DFT results

LiMgVO₄ (I4̄) | r2SCAN | cell volume (Z = 2) 182.0 Å³
CuAl2 (Immm) | EAM (force field) (remark: doubtful: it relaxed to a cell whose proportions differ from the given one's by over 8%) | cell volume (6 atoms) 91.52 Å³ | volume per atom 15.25 Å³
MnSn₂I₆ (P3̄1m) | optB88-vdW | cell volume 352.7 Å³ | number of atoms in the cell 9 | volume per atom 39.19 Å³
Ga4SnS7 (Pc) | PBEsol | cell volume 547.2 Å³ | number of formula units Z 2